First-principles data

Within r2SCAN meta-GGA, NiZnGa2 (P-3m1) (at 2 GPa) is found to have an electronic density of states at the Fermi level N(EF) of 0.465 states/eV per atom and a mean Fermi velocity ⟨vF⟩ of 8.565 10⁵ m/s.

Within r2SCAN meta-GGA, Ni6BSi2 (P-62m) is found to have an electronic density of states at the Fermi level N(EF) of 0.408 states/eV per atom.